Calculations on NbSe2 (P63/mmc) with HSE06 yield a calculated band gap of the monolayer of 0.50 eV.

With r2SCAN+rVV10, we obtain for C12H18Cu4I4N4 (P-1) a calculated band gap of the monolayer of 1.98 eV and a calculated single-layer band gap including spin-orbit interaction of 1.91 eV.

Calculations on calcium hexafluoroarsenate (Ca(AsF6)2) (P-4m2) with HSE06 yield a calculated band gap of the monolayer of 8.30 eV.

Calculations on MgRhF6 (C2/m) with HSE06 yield a calculated band gap of the monolayer of 2.31 eV.

With r2SCAN+rVV10, we obtain for Mg2SCl2 (P-3m1) a calculated band gap of the monolayer of 4.78 eV and a calculated lowest single-layer direct bandgap of 5.25 eV.

With HSE06, we obtain for V2O2BrCl (Pmm2) a calculated band gap of the monolayer of 2.80 eV.

Calculations on lead iodide (PbI2) (R-3m) with HSE06 yield a calculated band gap of the monolayer of 3.30 eV.